Computed values

## NaDySe2 (space group R-3m)
r²SCAN+rVV10 results
volume of the unit cell (hexagonal axes, Z = 3): 300.1 Å³
volume per atom: 25.01 Å³

## tetragonal ClO3Ra2Sc (space group P4/nmm, no. 129)
DFT (r2SCAN) results
volume of the conventional unit cell (Z = 2): 280.0 Å³
volume per atom: 20.00 Å³

## orthorhombic BrClCu2 (space group Amm2, no. 38)
GFN1-xTB (tight binding) results
remark: doubtful: it relaxed to a cell whose proportions differ from the given one's by over 8%
cell volume V: 151.4 Å³
number of atoms in the cell: 8
volume per atom: 18.93 Å³

## tetragonal AlMo2Ti3 (space group P4/mmm, no. 123)
DFT (PBEsol) results
cell volume V (Z = 1): 93.53 Å³
volume per atom: 15.59 Å³

## orthorhombic CdKNdTe3 (space group Cmcm, no. 63)
DFT (r2SCAN) results
unit cell volume (24 atoms): 873.8 Å³
volume per atom: 36.41 Å³

## trigonal BiO8SiSrV (space group P3, no. 143)
DFT (r2SCAN) results
cell volume V (12 atoms): 159.8 Å³

## Sr2PdTeO6 (space group C2/m)
DFT (PBEsol) results
unit-cell volume (20 atoms): 273.8 Å³

## LiTiIrSi (space group F-43m)
DFT-LDA results
unit cell volume (16 atoms): 204.1 Å³

## tetragonal GaInTe4Zn (space group I-4, no. 82)
r²SCAN+rVV10 results
cell volume: 445.2 Å³
number of formula units Z: 2

## monoclinic Al3AsGa3N5 (space group Cm, no. 8)
PET-OMat-S (machine-learned potential) results
cell volume: 306.3 Å³
number of formula units Z: 2

## trigonal C4HfSiTi2 (space group P3m1, no. 156)
SevenNet-0 (machine-learned potential) results
remark: doubtful: it relaxed to a cell whose proportions differ from the given one's by over 8%
conventional cell volume: 102.2 Å³
number of formula units Z: 1
volume per atom: 12.78 Å³

## Zr3Pd5 (space group P4/nmm)
DFT (r2SCAN) results
unit cell volume: 281.0 Å³
number of formula units Z: 2

## monoclinic Au2La3Sn4 (space group C2/m, no. 12)
optB88-vdW results
volume of the conventional unit cell (Z = 2): 513.5 Å³

## trigonal Al3Au2 (space group P-3m1, no. 164)
DFT (r2SCAN) results
cell volume: 88.39 Å³
number of atoms in the cell: 5

## trigonal Al9IrMo2 (space group P312, no. 149)
PET-MAD-S 1.6 (machine-learned potential) results
volume of the conventional unit cell: 179.1 Å³
number of formula units Z: 1

## rhombohedral CdS2Zn (space group R3m, no. 160)
DFT (PBEsol) results
conventional cell volume (hexagonal axes, 12 atoms): 263.1 Å³

## orthorhombic Al4CoNiPt2 (space group Cmmm, no. 65)
DFT (PBEsol) results
unit cell volume: 206.1 Å³
number of formula units Z: 2

## monoclinic AgO2PS2Zn (space group C2, no. 5)
LAK results
cell volume: 257.7 Å³
number of atoms in the cell: 14
volume per atom: 18.41 Å³

## PdNi2InSb (space group P3m1)
r²SCAN+rVV10 results
volume of the conventional unit cell: 80.73 Å³
number of formula units Z: 1

## tetragonal FeNi4Pd2Pt (space group P4mm, no. 99)
PET-OMat-S (machine-learned potential) results
volume of the conventional unit cell: 102.1 Å³
number of atoms in the cell: 8
volume per atom: 12.76 Å³

## Hf2PdPt3 (space group P4mm)
DFT (r2SCAN) results
conventional cell volume: 102.5 Å³
number of formula units Z: 1

## Au2Be (space group I4/mcm)
DFT (PBE) results
unit cell volume: 176.4 Å³
number of atoms in the cell: 12

## monoclinic MoSb2 (space group C2/m, no. 12)
DFT (r2SCAN) results
unit cell volume (Z = 4): 257.8 Å³

## rhombohedral Cl2Pd (space group R-3m, no. 166)
DFT-LDA results
volume of the conventional unit cell (hexagonal axes, Z = 3): 172.2 Å³
volume per atom: 19.14 Å³

## CaLa (space group P4/nmm)
revTPSS results
cell volume (Z = 2): 154.8 Å³

## cubic Se3Sn4Te (space group Pm-3m, no. 221)
DFT (PBE) results
cell volume V: 232.6 Å³
number of formula units Z: 1

## hexagonal Hf3Te4 (space group P63/m, no. 176)
r²SCAN+rVV10 results
volume of the unit cell: 402.5 Å³
number of atoms in the cell: 14

## orthorhombic CoFe6Pd5 (space group Immm, no. 71)
DFT (PBEsol) results
volume of the unit cell (24 atoms): 307.7 Å³

## monoclinic P2Te3 (space group P21/c, no. 14)
HSE06+D3 results
unit cell volume: 527.8 Å³
number of atoms in the cell: 20

## PdSe2 (space group Pa-3)
DFT (PBE) results
conventional cell volume: 246.3 Å³
number of atoms in the cell: 12
volume per atom: 20.52 Å³

## rhombohedral InN4Y3 (space group R-3m, no. 166)
DFT (r2SCAN) results
volume of the unit cell (hexagonal axes): 339.2 Å³
number of formula units Z: 3

## trigonal Fe4NiSi3 (space group P-31m, no. 162)
DFT (r2SCAN) results
cell volume (Z = 2): 181.1 Å³